Simulation summary

| Formula | Space group | Method | Volume of the unit cell (Z = 2) [Å³] | Volume per atom [Å³] |
|---|---|---|---|---|
| K4RhO5 | I4 | r²SCAN | 345.8 | 17.29 |